Computed values

According to r2SCAN meta-GGA, O2SrTi (space group #160) has a total spin moment per formula unit of 0.00 μB.
At the PBEsol+U level, Pb2UCoO6 (space group Fm-3m) (remark: another spin order may be lower) shows a magnetic moment per formula unit of 3.0 μB.
According to HSE06 hybrid DFT, BeS4Zn3 (space group #160) has a magnetic moment of 0.00 μB/formula unit.
At the r2SCAN meta-GGA level, HfMn (space group #221) (remark: doubtful: the cell isn't fully relaxed) shows a total magnetic moment of 1.59 μB per formula unit.